First-principles data

1. CdGa$_{7}$ (Fm-3m, No. 225): MACE-MPA-0 (machine-learned potential) cell volume V (Z = 4) 627.3 Å³, volume per atom 19.60 Å³
2. Ge$_{5}$Si (I-4m2, No. 119): DFT-PBEsol volume of the conventional unit cell 267.0 Å³, number of formula units Z 2, volume per atom 22.25 Å³
3. S$_{4}$ThU$_{3}$ (Cmmm, No. 65): DFT-r2SCAN unit cell volume (16 atoms) 358.2 Å³, volume per atom 22.39 Å³
4. cubic perovskite potassium tantalate: DFT-PBEsol unit-cell volume 63.38 Å³, number of atoms in the cell 5
5. ZrTa4Mo (Amm2): TM conventional cell volume 217.1 Å³, number of formula units Z 2
6. Ti2GaC MAX phase (P63/mmc): PET-OMat-S (machine-learned potential) volume of the unit cell (Z = 2) 110.6 Å³
7. Au$_{2}$Ba$_{4}$Cu (C2/m, No. 12): PET-OMat-S (machine-learned potential) unit-cell volume (14 atoms) 569.4 Å³, volume per atom 40.67 Å³
8. rock-salt VC (Fm-3m): DFT-PBEsol cell volume (8 atoms) 69.90 Å³
9. Sr2GdRuO6 (P21/c): DFT-r2SCAN volume of the conventional unit cell (20 atoms) 278.4 Å³, volume per atom 13.92 Å³
10. magnesium chloride (P4$_{2}$/mnm, No. 136): DFT-r2SCAN volume of the unit cell 130.2 Å³, number of formula units Z 2, volume per atom 21.70 Å³
11. PbLu4Bi7Te18 (P-3m1): r²SCAN+rVV10 volume of the unit cell (Z = 2) 2053 Å³, volume per atom 34.21 Å³
12. YAgAl (P-62m): rev-vdW-DF2 volume of the conventional unit cell 189.3 Å³, number of formula units Z 3